First-principles data

crystal & space group & theory & result \\
\hline
Hg3MgSeTe3 & No. 160 & MS-B86bl & unit cell volume (hexagonal axes) 807.0 Å³; number of formula units Z 3; volume per atom 33.63 Å³ \\
TiHfN2 & P-6m2 & DFT-PBE & unit cell volume 50.83 Å³; number of formula units Z 1 \\
TaSi3C4 & No. 156 & GFN1-xTB (tight binding) & unit cell volume 190.8 Å³; number of atoms in the cell 16 \\
Li2ThSnSe4 & P2/m & PET-OMat-S+D3(BJ) (machine-learned potential) & unit cell volume 190.0 Å³; number of formula units Z 1; volume per atom 23.75 Å³ \\
C & Fd-3m & SCAN & unit cell volume 44.69 Å³; number of atoms in the cell 8 \\
Ni3PtCo3Mn & No. 115 & DFT-PBEsol & unit cell volume (8 atoms) 89.64 Å³ \\
V8Ni3Co & No. 221 & SevenNet-l3i5 (machine-learned potential) & unit cell volume 168.7 Å³; number of atoms in the cell 12; volume per atom 14.06 Å³ \\
TaTlS3 & No. 62 & DFT-r2SCAN & unit cell volume 475.1 Å³; number of atoms in the cell 20 \\
Pt2SrGe & No. 166 & DFT-PBEsol & unit cell volume (hexagonal axes, Z = 3) 260.1 Å³; volume per atom 21.68 Å³ \\
Hf2ZrS4Te2 & P3m1 & rev-vdW-DF2 & unit cell volume 221.2 Å³; number of atoms in the cell 9; volume per atom 24.58 Å³ \\
InAg2Lu & No. 139 & HISS & unit cell volume (Z = 2) 163.9 Å³; volume per atom 20.48 Å³ \\
D019 V3Sn & P63/mmc & DFT (LDA) & unit cell volume 117.2 Å³; number of formula units Z 2 \\
GaPdRu2Sc4 & No. 166 & PET-OMAD-S (machine-learned potential) & unit cell volume (hexagonal axes, 24 atoms) 401.5 Å³; volume per atom 16.73 Å³ \\
AlB2 & P6/mmm & DFT-r2SCAN & unit cell volume 25.34 Å³; number of atoms in the cell 3 \\
Ni3CoSi8 & No. 65 & SevenNet-0 (machine-learned potential) & unit cell volume (24 atoms) 317.7 Å³ \\
BiTe2Se6 & No. 12 & vdW-DF-cx & unit cell volume 484.9 Å³; number of formula units Z 2 \\
KRh4As3 & P4/mmm & DFT-r2SCAN & unit cell volume (Z = 1) 151.2 Å³ \\
Ga2AlAg3O6 & No. 12 & CHGNet 0.3.0 (machine-learned potential) & unit cell volume 291.9 Å³; number of atoms in the cell 24 \\
SrZrPd2P2 & R3m & DFT-PBEsol & unit cell volume (hexagonal axes, 18 atoms) 366.7 Å³ \\
RaPdH2 & P4/mmm & r2SCAN+rVV10 & unit cell volume (Z = 1) 64.56 Å³; volume per atom 16.14 Å³ \\
ScYC3N6 & No. 8 & PET-OMat-S (machine-learned potential) & unit cell volume (Z = 2) 266.2 Å³; volume per atom 12.10 Å³ \\
B4P2AsSb & No. 160 & GFN1-xTB (tight binding) & unit cell volume (hexagonal axes) 320.5 Å³; number of formula units Z 3 \\
MgLa2SnO6 & R-3 & DFT-PBEsol & unit cell volume (hexagonal axes) 383.5 Å³; number of formula units Z 3; volume per atom 12.78 Å³ \\
HfZrGe2O8 & I-4 & DFT-PBE & unit cell volume 255.6 Å³; number of formula units Z 2 \\